Within r²SCAN, Ir2SnSb (Pmc21) is found to have a V<sub>zz</sub>(Sn) of 10.7 ×10²¹ V/m², an EFG asymmetry parameter η at the Sn site of 0.55, a V<sub>zz</sub>(Sb) of -9.71 ×10²¹ V/m², an EFG asymmetry parameter η at the Sb site of 0.81, an unsigned quadrupole coupling constant (QCC) of Sb of 128 MHz and a highest ν<sub>NQR</sub>(Sb) of 34.8 MHz.
Within r2SCAN+rVV10, Ta<sub>4</sub>S<sub>9</sub>Cl<sub>8</sub> (I4mm) is found to have a V<sub>zz</sub>(Ta) of -7.16 ×10²¹ V/m², an EFG asymmetry parameter η at the Ta site of 0.95, an unsigned quadrupole coupling constant (QCC) of Ta of 549 MHz and a highest ν<sub>NQR</sub>(Ta) of 106 MHz.
Within r2SCAN+rVV10, PtRhBa<sub>2</sub>N (P4/mmm) is found to have a V<sub>zz</sub>(Ba) of -16.9 ×10²¹ V/m², an EFG asymmetry parameter η at the Ba site of 0.54, an unsigned quadrupole coupling constant (QCC) of Ba of 96.2 MHz, a highest ν<sub>NQR</sub>(Ba) of 50.4 MHz, a V<sub>zz</sub>(Rh) of -19.5 ×10²¹ V/m² and an EFG asymmetry parameter η at the Rh site of 0.00.
BiPbFr (Imm2) was studied in r2SCAN+rVV10, where its V<sub>zz</sub>(Pb) equals -41.6 ×10²¹ V/m², its EFG asymmetry parameter η at the Pb site equals 0.31, its V<sub>zz</sub>(Bi) equals 58.2 ×10²¹ V/m², its EFG asymmetry parameter η at the Bi site equals 0.50, its unsigned quadrupole coupling constant (QCC) of Bi equals 594 MHz and its highest ν<sub>NQR</sub>(Bi) equals 96.9 MHz.
Within r²SCAN, Ba6H8S (R-3) is found to have a V<sub>zz</sub>(Ba) of -9.08 ×10²¹ V/m², an EFG asymmetry parameter η at the Ba site of 0.59, an unsigned quadrupole coupling constant (QCC) of Ba of 51.8 MHz, a highest ν<sub>NQR</sub>(Ba) of 27.4 MHz, a V<sub>zz</sub>(S) of -1.23 ×10²¹ V/m² and an EFG asymmetry parameter η at the S site of 0.00.
Within r²SCAN, Rh<sub>5</sub>MoV<sub>6</sub> (P2/m) is found to have a V<sub>zz</sub>(Mo) of -2.74 ×10²¹ V/m², an EFG asymmetry parameter η at the Mo site of 0.95, an unsigned quadrupole coupling constant (QCC) of Mo of 1.46 MHz and a highest ν<sub>NQR</sub>(Mo) of 0.388 MHz.
AuKCO<sub>3</sub> (Ibca) was studied in r²SCAN, where its V<sub>zz</sub>(K) equals 1.58 ×10²¹ V/m², its EFG asymmetry parameter η at the K site equals 0.13, its unsigned quadrupole coupling constant (QCC) of K equals 2.30 MHz, its highest ν<sub>NQR</sub>(K) equals 1.15 MHz and its EFG asymmetry parameter η at the C site equals 0.33.
Within r²SCAN, GaNb<sub>6</sub>Ta (Pm-3) is found to have a V<sub>zz</sub>(Ta) of 0.00 ×10²¹ V/m², a V<sub>zz</sub>(Nb) of 12.6 ×10²¹ V/m², an EFG asymmetry parameter η at the Nb site of 0.75, an unsigned quadrupole coupling constant (QCC) of Nb of 97.4 MHz, a highest ν<sub>NQR</sub>(Nb) of 15.5 MHz and a V<sub>zz</sub>(Ga) of 0.00 ×10²¹ V/m².
IrYCaO<sub>6</sub> (P-31c) was studied in r²SCAN, where its V<sub>zz</sub>(Ca) equals 0.88 ×10²¹ V/m², its EFG asymmetry parameter η at the Ca site equals 0.00, its unsigned quadrupole coupling constant (QCC) of Ca equals 0.867 MHz, its highest ν<sub>NQR</sub>(Ca) equals 0.186 MHz, its V<sub>zz</sub>(Y) equals 6.19 ×10²¹ V/m² and its EFG asymmetry parameter η at the Y site equals 0.00.
Within r²SCAN, Au<sub>4</sub>Y<sub>3</sub>Gd (Pm) is found to have a V<sub>zz</sub>(Gd) of 9.58 ×10²¹ V/m², an EFG asymmetry parameter η at the Gd site of 0.41, an unsigned quadrupole coupling constant (QCC) of Gd of 294 MHz and a highest ν<sub>NQR</sub>(Gd) of 151 MHz.
Within r²SCAN, PaMgLiS<sub>4</sub> (Imma) is found to have a V<sub>zz</sub>(Li) of -0.071 ×10²¹ V/m², an EFG asymmetry parameter η at the Li site of 0.06, an unsigned quadrupole coupling constant (QCC) of Li of 0.069 MHz, a highest ν<sub>NQR</sub>(Li) of 0.035 MHz, a V<sub>zz</sub>(Mg) of 0.62 ×10²¹ V/m² and an EFG asymmetry parameter η at the Mg site of 0.02.
Sn<sub>6</sub>Ca<sub>10</sub>F (I-42m) was studied in r²SCAN, where its V<sub>zz</sub>(F) equals 0.81 ×10²¹ V/m² and its EFG asymmetry parameter η at the F site equals 0.00.
Within r²SCAN, AuSbF<sub>6</sub> (P-1) is found to have a V<sub>zz</sub>(Sb) of 17.9 ×10²¹ V/m², an EFG asymmetry parameter η at the Sb site of 0.10, an unsigned quadrupole coupling constant (QCC) of Sb of 235 MHz and a highest ν<sub>NQR</sub>(Sb) of 70.2 MHz.
La2ScZrPt2 (Ibam) was studied in r²SCAN, where its V<sub>zz</sub>(Sc) equals 2.16 ×10²¹ V/m² and its EFG asymmetry parameter η at the Sc site equals 0.18.
Bi<sub>2</sub>WTi<sub>8</sub> (C2/m) was studied in r²SCAN, where its V<sub>zz</sub>(W) equals -35.5 ×10²¹ V/m², its EFG asymmetry parameter η at the W site equals 0.55, its V<sub>zz</sub>(Bi) equals -16.3 ×10²¹ V/m², its EFG asymmetry parameter η at the Bi site equals 0.48, its unsigned quadrupole coupling constant (QCC) of Bi equals 166 MHz and its highest ν<sub>NQR</sub>(Bi) equals 27.1 MHz.
Within r2SCAN+rVV10, FeCuRb<sub>2</sub>Se<sub>4</sub> (Fddd) is found to have a V<sub>zz</sub>(Rb) of 1.35 ×10²¹ V/m², an EFG asymmetry parameter η at the Rb site of 0.54, an unsigned quadrupole coupling constant (QCC) of Rb of 4.36 MHz, a highest ν<sub>NQR</sub>(Rb) of 2.28 MHz, a V<sub>zz</sub>(Cu) of 0.49 ×10²¹ V/m² and an EFG asymmetry parameter η at the Cu site of 0.47.
C<sub>6</sub>H<sub>10</sub>MnN<sub>8</sub>O (P-1) was studied in r2SCAN+rVV10, where its V<sub>zz</sub>(O) equals -13.2 ×10²¹ V/m², its EFG asymmetry parameter η at the O site equals 0.71, its unsigned quadrupole coupling constant (QCC) of O equals 8.20 MHz and its highest ν<sub>NQR</sub>(O) equals 2.28 MHz.
Within r2SCAN+rVV10, TmH<sub>2</sub>Br (R-3m) is found to have a V<sub>zz</sub>(Br) of 4.88 ×10²¹ V/m², an EFG asymmetry parameter η at the Br site of 0.00, an unsigned quadrupole coupling constant (QCC) of Br of 36.4 MHz and a highest ν<sub>NQR</sub>(Br) of 18.2 MHz.
Na<sub>3</sub>K<sub>5</sub>Br<sub>8</sub> (R-3m) was studied in r2SCAN+rVV10, where its V<sub>zz</sub>(Na) equals 0.145 ×10²¹ V/m², its EFG asymmetry parameter η at the Na site equals 0.88, its unsigned quadrupole coupling constant (QCC) of Na equals 0.364 MHz and its highest ν<sub>NQR</sub>(Na) equals 0.204 MHz.
Within r²SCAN, Ni<sub>2</sub>SrGe<sub>2</sub> (P4/nmm) is found to have a V<sub>zz</sub>(Sr) of 1.06 ×10²¹ V/m², an EFG asymmetry parameter η at the Sr site of 0.00, an unsigned quadrupole coupling constant (QCC) of Sr of 7.84 MHz and a highest ν<sub>NQR</sub>(Sr) of 1.31 MHz.
Within r²SCAN, IrFeBaAs<sub>2</sub> (I-4m2) is found to have a V<sub>zz</sub>(Ba) of -7.75 ×10²¹ V/m², an EFG asymmetry parameter η at the Ba site of 0.10, an unsigned quadrupole coupling constant (QCC) of Ba of 44.2 MHz, a highest ν<sub>NQR</sub>(Ba) of 22.1 MHz and a V<sub>zz</sub>(Fe) of 1.50 ×10²¹ V/m².
Within r²SCAN, AgAu (Pmmn) is found to have a V<sub>zz</sub>(Ag) of -2.83 ×10²¹ V/m² and an EFG asymmetry parameter η at the Ag site of 0.55.
Mo<sub>15</sub>Ba<sub>2</sub>Se<sub>19</sub> (R-3c) was studied in r²SCAN, where its V<sub>zz</sub>(Ba) equals 1.51 ×10²¹ V/m², its EFG asymmetry parameter η at the Ba site equals 0.00, its unsigned quadrupole coupling constant (QCC) of Ba equals 8.64 MHz and its highest ν<sub>NQR</sub>(Ba) equals 4.32 MHz.
Within r2SCAN+rVV10, HgSrKI<sub>5</sub> (C2/c) is found to have a V<sub>zz</sub>(K) of 1.45 ×10²¹ V/m², an EFG asymmetry parameter η at the K site of 0.25, an unsigned quadrupole coupling constant (QCC) of K of 2.11 MHz, a highest ν<sub>NQR</sub>(K) of 1.07 MHz, a V<sub>zz</sub>(Sr) of -4.14 ×10²¹ V/m² and an EFG asymmetry parameter η at the Sr site of 0.26.